HSE06+D3 predicts that rhombohedral NaCuS (space group R3m) has a computed band gap of 1.44 eV.
r2SCAN with HSE06 band edges predicts that the La_Si defect in zinc-blende Ge₀.₅Si₀.₅ has a zero phonon line (hole capture at charge -1) of 0.69 eV, a relaxation energy (hole capture at charge -1) of 0.25 eV, a mean phonon energy (hole capture at charge -1) of 19 meV, a lower bound on the Huang Rhys factor (hole capture at charge -1) of 13.1, a classical barrier to nonradiative capture (hole capture at charge -1) of 0.19 eV and an emission peak if radiative (hole capture at charge -1) of 0.43 eV.
r2SCAN with HSE06 band edges predicts that the Sb_Sn defect in tetragonal Cd₂SnSiP₄ (space group I4̄) has an emission width at 300 K (hole capture at charge 0) of 0.28 eV.
r²SCAN gives rhombohedral MgScS₂ (space group R3̄m) a field gradient Vzz (Mg) of 0.01 ×10²¹ V/m², a field gradient Vzz (Sc) of -0.39 ×10²¹ V/m², a field gradient's asymmetry (Sc) of 0.00, a quadrupole coupling size (Sc) of 2.08 MHz, a highest NQR line (Sc) of 0.446 MHz and a field gradient Vzz (S) of 0.55 ×10²¹ V/m².
r²SCAN predicts that Ta2GaSb3 (space group P-4m2) has a bulk modulus of 127 GPa.
DFT-LDA predicts that La2PdZnAs2O2 (space group P-4m2) (+0.8% uniaxial strain along [100]) has a density of states within about 0.2 eV of the Fermi level of 0.454 states/eV per atom.
r²SCAN gives La3Ge5 (space group P-62c) a colour CIELAB (L*) of 77, a colour CIELAB (a*) of 0.00, a colour CIELAB (b*) of 4 and a colour CIELAB (C*) of 4.
r2SCAN+rVV10 gives monoclinic C₇H₄CoO₂S (space group C2/c) a hole mass (along b) of 5.7 m_e and a hole mass (along c) of 6.3 m_e.